crystal; symmetry; theory; result
TbFeGe2; P21/m; DFT (r2SCAN); second-order elastic constant C46 -0.5 GPa
hexagonal Zn3CuNi2Sc3; P-62m, hexagonal; DFT (r2SCAN); "second-order elastic constant C11 152 GPa; second-order elastic constant C12 78.5 GPa; second-order elastic constant C13 99.7 GPa; second-order elastic constant C33 115 GPa; second-order elastic constant C44 49.3 GPa"
tetragonal Be4CdTe5; I-4m2, tetragonal; r2SCAN+rVV10; "second-order elastic constant C11 106 GPa; second-order elastic constant C12 20.1 GPa; second-order elastic constant C13 40.8 GPa; second-order elastic constant C33 94.3 GPa; second-order elastic constant C44 37.5 GPa; second-order elastic constant C66 23.3 GPa"
rhombohedral gadolinium oxide (Gd2O3); R-3c, rhombohedral; DFT (r2SCAN); "second-order elastic constant C11 254 GPa; second-order elastic constant C12 132 GPa; second-order elastic constant C13 90.3 GPa; second-order elastic constant C33 158 GPa; second-order elastic constant C44 58.8 GPa; second-order elastic constant C14 7.1 GPa"
trigonal Au7Pd2; P-31m, trigonal; DFT (r2SCAN); "second-order elastic constant C11 206 GPa; second-order elastic constant C12 141 GPa; second-order elastic constant C13 135 GPa; second-order elastic constant C33 219 GPa; second-order elastic constant C44 26.5 GPa; second-order elastic constant C15 11.8 GPa"
Ba3SrLa2Te6; C2/m; r2SCAN+rVV10; second-order elastic constant C46 16.4 GPa
monoclinic GaCu2Ni2; C2/m, monoclinic; DFT (r2SCAN); "second-order elastic constant C44 81.3 GPa; second-order elastic constant C55 48.2 GPa; second-order elastic constant C66 98.7 GPa; second-order elastic constant C15 42.0 GPa; second-order elastic constant C25 -7.9 GPa; second-order elastic constant C35 -36.6 GPa"
Ba2YInS5; Cmc21; r2SCAN+rVV10; "second-order elastic constant C11 103 GPa; second-order elastic constant C12 26.3 GPa; second-order elastic constant C13 35.4 GPa; second-order elastic constant C22 54.4 GPa; second-order elastic constant C23 31.9 GPa; second-order elastic constant C33 69.0 GPa"
W2Pd3Pt; Pmm2; DFT (r2SCAN); "second-order elastic constant C44 169 GPa; second-order elastic constant C55 76.1 GPa; second-order elastic constant C66 156 GPa"
orthorhombic ReTaSi; Ima2, orthorhombic; DFT (r2SCAN); "second-order elastic constant C44 117 GPa; second-order elastic constant C55 164 GPa; second-order elastic constant C66 171 GPa"
monoclinic La2(C4O4)(SO4)2·4H2O; P21/c, monoclinic; r2SCAN+rVV10; second-order elastic constant C46 -5.8 GPa
monoclinic MoBaN3; C2/m, monoclinic; DFT (r2SCAN); "second-order elastic constant C11 136 GPa; second-order elastic constant C12 91.1 GPa; second-order elastic constant C13 85.4 GPa; second-order elastic constant C22 167 GPa; second-order elastic constant C23 98.3 GPa; second-order elastic constant C33 137 GPa"
orthorhombic Ga2InCu; Cmcm, orthorhombic; DFT (r2SCAN); "second-order elastic constant C11 104 GPa; second-order elastic constant C12 52.9 GPa; second-order elastic constant C13 61.2 GPa; second-order elastic constant C22 102 GPa; second-order elastic constant C23 68.8 GPa; second-order elastic constant C33 86.8 GPa"
C15H10CsNO4; P21; r2SCAN+rVV10; "second-order elastic constant C11 26.5 GPa; second-order elastic constant C12 10.9 GPa; second-order elastic constant C13 13.5 GPa; second-order elastic constant C22 18.5 GPa; second-order elastic constant C23 9.3 GPa; second-order elastic constant C33 46.6 GPa"
NbRhP; Pnma; DFT (r2SCAN); "second-order elastic constant C11 305 GPa; second-order elastic constant C12 223 GPa; second-order elastic constant C13 170 GPa; second-order elastic constant C22 336 GPa; second-order elastic constant C23 187 GPa; second-order elastic constant C33 427 GPa"
tetragonal Sr3BaSb2O; I4mm, tetragonal; r2SCAN+rVV10; "second-order elastic constant C11 88.1 GPa; second-order elastic constant C12 25.1 GPa; second-order elastic constant C13 23.1 GPa; second-order elastic constant C33 64.2 GPa; second-order elastic constant C44 23.2 GPa; second-order elastic constant C66 38.7 GPa"
triclinic Fe13Si2; P-1, triclinic; DFT (r2SCAN); "second-order elastic constant C11 290 GPa; second-order elastic constant C12 123 GPa; second-order elastic constant C13 114 GPa; second-order elastic constant C22 266 GPa; second-order elastic constant C23 107 GPa; second-order elastic constant C33 296 GPa"
rhombohedral NbSc12C7; R-3, rhombohedral; DFT (r2SCAN); second-order elastic constant C15 -3.9 GPa
orthorhombic ZrGd2O5; Cmcm, orthorhombic; DFT (r2SCAN); "second-order elastic constant C11 213 GPa; second-order elastic constant C12 118 GPa; second-order elastic constant C13 86.3 GPa; second-order elastic constant C22 256 GPa; second-order elastic constant C23 92.4 GPa; second-order elastic constant C33 246 GPa"
monoclinic Pt4Pd3V; C2/m, monoclinic; DFT (r2SCAN); second-order elastic constant C46 -5.0 GPa
orthorhombic CuNi3; Imm2, orthorhombic; DFT (r2SCAN); "second-order elastic constant C11 333 GPa; second-order elastic constant C12 114 GPa; second-order elastic constant C13 166 GPa; second-order elastic constant C22 354 GPa; second-order elastic constant C23 128 GPa; second-order elastic constant C33 327 GPa"
orthorhombic In2ZnSr; Cmcm, orthorhombic; DFT (r2SCAN); "second-order elastic constant C11 59.6 GPa; second-order elastic constant C12 36.1 GPa; second-order elastic constant C13 21.1 GPa; second-order elastic constant C22 91.3 GPa; second-order elastic constant C23 26.7 GPa; second-order elastic constant C33 89.9 GPa"
triclinic NiCuSe2; P-1, triclinic; DFT (r2SCAN); "second-order elastic constant C44 31.6 GPa; second-order elastic constant C55 34.7 GPa; second-order elastic constant C66 26.5 GPa; second-order elastic constant C14 9.5 GPa; second-order elastic constant C15 -2.7 GPa; second-order elastic constant C16 -4.6 GPa"
Yb2ZnOsO6; C2/m; DFT (r2SCAN); second-order elastic constant C46 6.6 GPa
orthorhombic Ti2Sc; Cmcm, orthorhombic; DFT (r2SCAN); "second-order elastic constant C11 111 GPa; second-order elastic constant C12 70.7 GPa; second-order elastic constant C13 58.6 GPa; second-order elastic constant C22 143 GPa; second-order elastic constant C23 36.1 GPa; second-order elastic constant C33 154 GPa"
orthorhombic IrFe3; Pmmn, orthorhombic; DFT (r2SCAN); "second-order elastic constant C44 25.6 GPa; second-order elastic constant C55 86.7 GPa; second-order elastic constant C66 58.1 GPa"
tetragonal GaNi12Fe3; P4/mmm, tetragonal; DFT (r2SCAN); "second-order elastic constant C11 294 GPa; second-order elastic constant C12 166 GPa; second-order elastic constant C13 166 GPa; second-order elastic constant C33 290 GPa; second-order elastic constant C44 143 GPa; second-order elastic constant C66 146 GPa"
monoclinic CrAg2CaF8; P2/m, monoclinic; r2SCAN+U; "second-order elastic constant C11 27.3 GPa; second-order elastic constant C12 27.3 GPa; second-order elastic constant C13 25.9 GPa; second-order elastic constant C22 129 GPa; second-order elastic constant C23 33.6 GPa; second-order elastic constant C33 61.5 GPa"
monoclinic TiGa2O5; P21, monoclinic; DFT (r2SCAN); second-order elastic constant C46 -12.1 GPa
triclinic C6H8GdNO9S; P-1, triclinic; r2SCAN+rVV10; "second-order elastic constant C45 1.1 GPa; second-order elastic constant C46 -0.9 GPa; second-order elastic constant C56 2.3 GPa"
tetragonal CoMgLa2Ba; P4/mmm, tetragonal; DFT (r2SCAN); "second-order elastic constant C11 63.2 GPa; second-order elastic constant C12 30.6 GPa; second-order elastic constant C13 14.4 GPa; second-order elastic constant C33 57.2 GPa; second-order elastic constant C44 17.0 GPa; second-order elastic constant C66 18.9 GPa"
Sr3Pt2In3; C2/m; DFT (r2SCAN); second-order elastic constant C46 -1.3 GPa